Calculated properties

* BaThTe3 [Pnma]: r²SCANh mean atomic volume 39 Å^3/atom
* delafossite YCuO2 [R-3m]: HSE mean atomic volume 15 Å^3/atom